UNiSb2 [P4/nmm, #129] by r²SCAN → magnetic moment per atom 0.00 μB per atom
BaCu2S2 [I4_1/amd, #141] by r²SCAN → energy above the ground-state hull 49 meV/atom, atomization energy per atom 4.23 eV atom⁻¹, mass density 4.36 g/cc
BaBe(AsO4)F [Cc] by r²SCAN → number of electrons in occupied 5p states per Ba atom 5.9, barycentre of the filled part of the Ba 5p band referenced to the valence band edge Ev -9.81 eV, number of electrons in occupied 4s states per As atom 0.5, barycentre of the filled part of the As 4s band referenced to the valence band edge Ev -7.85 eV, number of electrons in occupied 4p states per As atom 1.2, barycentre of the filled part of the As 4p band referenced to the valence band edge Ev -4.27 eV
Rb3Li3CdCoMnSe6 [C2/m, #12] by r²SCAN+rVV10 → mass density 4.34 g/cc, decomposition energy (negative if stable) -3 meV/atom, atomization energy per atom 3.40 eV atom⁻¹
Y8SbTe4Se3 [R-3m] by r²SCAN+rVV10 → DOS at EF with SOC 0.43 per eV per atom
NaAsS2 [R-3m, #166] by PET-OMat-S (machine-learned potential) → compression modulus 50 GPa
Bi2MnTe4 [R-3m] by r²SCAN+rVV10 → Mn-site μ_spin magnitude (incl. SOC) 4.46 μB
La10In3Sn3 [P-62m, #189] by r²SCAN → number of electrons in occupied 5d states per La atom 2.0, EF-referenced center of mass of the occupied La 5d partial DOS -1.27 eV, number of electrons in occupied 4f states per La atom 0.1, EF-referenced center of mass of the occupied La 4f partial DOS -0.83 eV, number of electrons in occupied 5s states per In atom 1.2, EF-referenced center of mass of the occupied In 5s partial DOS -5.06 eV
Hf2TaVS4Se4 [C2/m] by LDA (remark: doubtful: it includes the strain energy of another functional's geometry) → E_form -1.14 eV atom⁻¹
Zr3Cu2In3 [P-62m, #189] by r²SCAN (remark: metallic, and in good metals electrons carry most of the heat) → K/G 2.20, longitudinal sound velocity 4.71 km/s, vt 2.51 km/s, average speed of sound 2.80 km/s, T_Debye 309 K, minimum phonon thermal conductivity 0.74 W m-1 K-1
Cs3NpSn2Te6 [C2/m, #12] by r²SCAN+rVV10 → average Bader charge of Cs 0.75 e, average Bader charge of Np 1.69 e, average Bader charge of Sn 0.80 e, average Bader charge of Te -0.92 e
SrCoCmO4 [I4mm, #107] by r²SCAN+U → average volume per atom 12.3 Å^3/atom
stannite Cu2ZnSnSe4, Hf(Cu), 1 out of 8 by GGA-PBEsol (remark: doubtful: the moment doesn't fit the electron count, so bands are partly filled on this k-mesh) → net μ_spin per cell 0.772 μB, maximum site-projected spin moment 0.115 μB
double perovskite Sr2MgUO6 by r²SCAN → splitting of the top two valence bands 0.00 eV
ZnGa4As4S [R3m, #160], hole self-trapping by r²SCAN (remark: no self-trapped carrier was found) → polaron self-trapping energy 0.00 eV
SrPdO2 [Cmme, #67] by r²SCAN → plasma energy 1.79 eV, √⟨v_F²⟩ 2.09 ×10⁵ m/s, resistivity–mean free path product (ρλ) 39.8 ×10⁻¹⁶ Ω m², smallest intraband plasma frequency 0.67 eV, ħω_p (max) 2.22 eV, ρλ along the most favorable axis 24.7 ×10⁻¹⁶ Ω m²
I4/m Ti4O5(001) on Pm-3m ScPt3(100) by r²SCAN+rVV10 → work of interfacial separation 3.93 J m-2, minimum interfacial distance 2.38 Å, Φ(Ti4O5) − Φ(ScPt3) -3.15 eV
InP–In0.9375Ga0.0625As0.25P0.75 heterointerface, strained to InP (110) by HSE06 + SOC → conduction-band offset (In0.9375Ga0.0625As0.25P0.75 minus InP) -0.103 eV, valence-band offset (InP minus In0.9375Ga0.0625As0.25P0.75) -0.163 eV, calculated band gap of InP 1.384 eV, calculated band gap of In0.9375Ga0.0625As0.25P0.75 1.119 eV
Sr2Mg2P3 [C2/m, #12], n-type conduction by HSE06 + SOC → Seebeck coefficient at 900 K and a carrier concentration of 1e+18 cm⁻³ -603 μV/K, Seebeck coefficient at 900 K and a carrier concentration of 1e+19 cm⁻³ -430 μV/K, Seebeck coefficient at 900 K and a carrier concentration of 1e+20 cm⁻³ -234 μV/K, Seebeck coefficient at 900 K and a carrier concentration of 1e+21 cm⁻³ -60 μV/K
RhSeF [P3m1] by r²SCAN + SOC (remark: The undoped crystal's own electrons and holes change the coefficient by 10 μV/K or more up to 10¹⁸ per cm³ at 900 K, and the second set's often at heavier doping and lower temperature too. Those values hang on the gap, and on giving electrons and holes the same relaxation time. r2SCAN usually makes a gap too narrow. HSE06 gives these bands a gap of 1.67 eV) → a-axis electrical conductivity per relaxation time σ/τ of the undoped material at 600 K 0.00036 ×10¹⁸ per Ω m s, a-axis electrical conductivity per relaxation time σ/τ of the undoped material at 900 K 0.018 ×10¹⁸ per Ω m s, σcc/τ at zero doping and T = 600 K 0.00049 ×10¹⁸ per Ω m s, σcc/τ at zero doping and T = 900 K 0.020 ×10¹⁸ per Ω m s
Au (111) (Fm-3m) on top of SnWO4 (010) (Pnna) by r²SCAN+rVV10 → minimum interfacial distance 2.74 Å, interface dipole (ID) 1.22 eV
Cu2CdSnSeTe3 [Cm, #8], uniaxial strain ∥ [010]: +1.5% by HISS → average volume per atom 28.8 Å^3/atom
EuB2S4 [P2_1/c, #14] by r²SCAN → site-resolved magnetic moment (Eu) 6.87 μB
Co3IrSb4S4 [R3, #146] by r²SCAN → modulus of rigidity 93 GPa, modulus of elasticity in tension 222 GPa
Ba2AgAu4Sb3 [P-4m2] by r²SCAN → average volume per atom 26.0 Å^3/atom
β-Sr2GeN2(001) slab, top layer Ge, then SrN by r²SCAN → displacement of surface germanium atoms away from the middle of the slab 0.01 Å
AgBiOTe [P4/nmm] by r²SCAN → modulus of rigidity 28.7 GPa, modulus of elasticity in tension 75.9 GPa, negative ratio of transverse to axial strain 0.32, mass density 9.00 g/cc, bulk modulus (K) 70.9 GPa, Ranganathan–Ostoja-Starzewski anisotropy index 0.46
LaPt3 [Pm-3m, #221] by r²SCAN → intrinsic resistivity at 300 K 13.4 μΩ·cm
CoAl7 [Fm-3m, #225] by r²SCAN → DOS within ~0.2 eV of EF 0.470 states/eV per atom
VIr2Pt [P4/mmm, #123] by r²SCAN → distance between the nearest iridium and platinum atoms 2.70 Å, distance between the nearest vanadium and iridium atoms 2.70 Å
AsSeCl [R3m, #160] by MGGAC → CBM effective mass 0.29 m0
KBaRhO3 [C2/m, #12] by r²SCAN → number of electrons in occupied 2p states per O atom 5.0, barycentre of the filled part of the O 2p band referenced to the valence band edge Ev -3.26 eV